DFT results

r2SCAN gives orthorhombic CaInPt in No. 62 a u_rms(In) along a at 298 K of 0.096 angstrom, an rms vibrational amplitude of In in the b direction at 298 K of 0.093 angstrom and an rms displacement of In along c at 298 K of 0.088 angstrom.